RaSrMgWO6 (space group F-43m)
functional: DFT-r2SCAN
average Bader volume of Ra: 22.6 Å^3
average Bader volume of Sr: 16.8 Å^3
average Bader volume of Mg: 4.7 Å^3
average Bader volume of W: 8.4 Å^3
average Bader volume of O: 13.3 Å^3

AgBiVO<sub>5</sub> (space group P-1)
functional: DFT-r2SCAN
average Bader volume of Ag: 15.9 Å^3
average Bader volume of Bi: 19.5 Å^3
average Bader volume of V: 7.7 Å^3
average Bader volume of O: 14.6 Å^3

Sc<sub>5</sub>Co<sub>4</sub>Al (space group P4/mmm)
functional: DFT-r2SCAN
average Bader volume of Sc: 11.1 Å^3
average Bader volume of Co: 20.9 Å^3
average Bader volume of Al: 24.7 Å^3

Ti<sub>3</sub>W (space group Fm-3m)
functional: DFT-r2SCAN
average Bader volume of Ti: 12.1 Å^3
average Bader volume of W: 29.7 Å^3